Calculated properties

Q: What does DFT (PBEsol) give for Pb3ZrTi2O9 in Pm?
A: The cell volume is 197.9 Å³ and the number of atoms in the cell is 15.

Q: What does HSEsol give for GaZn2Au6Hf3 in Immm, no. 71?
A: The conventional cell volume (24 atoms) is 413.4 Å³.

Q: What does LAK give for VSi in P213, no. 198?
A: The unit cell volume is 106.7 Å³ and the number of atoms in the cell is 8.

Task: estimate the r2SCAN meta-GGA result for TlHoSe2 in R-3m, no. 166.
Answer: unit-cell volume (hexagonal axes, Z = 3) 346.6 Å³